r2SCAN meta-GGA gives AlSc3Zn (space group Cmcm) a field gradient Vzz (Zn) of -0.95 ×10²¹ V/m², a field gradient's asymmetry (Zn) of 0.05, a quadrupole coupling size (Zn) of 2.79 MHz, a highest NQR line (Zn) of 0.836 MHz, a field gradient Vzz (Al) of -0.10 ×10²¹ V/m² and a field gradient's asymmetry (Al) of 0.61.

r2SCAN meta-GGA predicts that AgBiCa4 (space group C2/c) has a field gradient Vzz (Ag) of -4.16 ×10²¹ V/m², a field gradient's asymmetry (Ag) of 0.85, a field gradient Vzz (Bi) of 14.6 ×10²¹ V/m², a field gradient's asymmetry (Bi) of 0.39, a quadrupole coupling size (Bi) of 149 MHz and a highest NQR line (Bi) of 24.5 MHz.

r²SCAN+rVV10 predicts that S6Sc2SnTl2 (space group C2/m) has a field gradient Vzz (Sn) of -2.24 ×10²¹ V/m² and a field gradient's asymmetry (Sn) of 0.34.

r2SCAN meta-GGA predicts that Be2Co3Si (space group P-3m1) has a field gradient Vzz (Be) of 0.01 ×10²¹ V/m², a field gradient Vzz (Si) of 0.11 ×10²¹ V/m² and a field gradient's asymmetry (Si) of 0.00.

r2SCAN meta-GGA predicts that Ca2MgMoO6 (space group P21/c) has a field gradient Vzz (Ca) of -2.07 ×10²¹ V/m², a field gradient's asymmetry (Ca) of 0.19, a quadrupole coupling size (Ca) of 2.04 MHz, a highest NQR line (Ca) of 0.435 MHz, a field gradient Vzz (Mg) of -0.29 ×10²¹ V/m² and a field gradient's asymmetry (Mg) of 0.28.

r²SCAN+rVV10 gives C14H8N2 (space group P2_1/c) a field gradient Vzz (N) of -10.2 ×10²¹ V/m², a field gradient's asymmetry (N) of 0.34, a quadrupole coupling size (N) of 5.04 MHz and a highest NQR line (N) of 4.21 MHz.

r²SCAN+rVV10 gives SrCuSn2Se4 (space group Cmcm) a field gradient Vzz (Sr) of 3.05 ×10²¹ V/m², a field gradient's asymmetry (Sr) of 0.93, a quadrupole coupling size (Sr) of 22.5 MHz, a highest NQR line (Sr) of 3.47 MHz, a field gradient Vzz (Cu) of -2.25 ×10²¹ V/m² and a field gradient's asymmetry (Cu) of 0.60.

r2SCAN meta-GGA gives Cm(HF)(BF4)2F (space group P2_1/m) a field gradient Vzz (H) of 3.12 ×10²¹ V/m², a field gradient's asymmetry (H) of 0.03, a quadrupole coupling size (H) of 0.216 MHz and a highest NQR line (H) of 0.163 MHz.

r2SCAN meta-GGA predicts that AuZn2Zr2 (space group P4/mbm) has a field gradient Vzz (Zr) of -9.08 ×10²¹ V/m², a field gradient's asymmetry (Zr) of 0.29, a quadrupole coupling size (Zr) of 38.6 MHz, a highest NQR line (Zr) of 11.4 MHz, a field gradient Vzz (Zn) of -2.02 ×10²¹ V/m² and a field gradient's asymmetry (Zn) of 0.58.

r2SCAN meta-GGA gives Ir2La3Y (space group C2/m) a field gradient Vzz (Y) of -3.41 ×10²¹ V/m² and a field gradient's asymmetry (Y) of 0.23.

r²SCAN+rVV10 gives Bi2GeY4 (space group I-42d) a field gradient Vzz (Y) of 2.30 ×10²¹ V/m², a field gradient's asymmetry (Y) of 0.95, a field gradient Vzz (Ge) of 8.05 ×10²¹ V/m², a field gradient's asymmetry (Ge) of 0.00, a quadrupole coupling size (Ge) of 38.1 MHz and a highest NQR line (Ge) of 6.36 MHz.

r²SCAN+rVV10 predicts that C18H30Cl2O2P2PtS2 (space group P-1) has a field gradient Vzz (P) of 9.22 ×10²¹ V/m², a field gradient's asymmetry (P) of 0.88, a field gradient Vzz (O) of 12.4 ×10²¹ V/m², a field gradient's asymmetry (O) of 0.93, a quadrupole coupling size (O) of 7.68 MHz and a highest NQR line (O) of 2.05 MHz.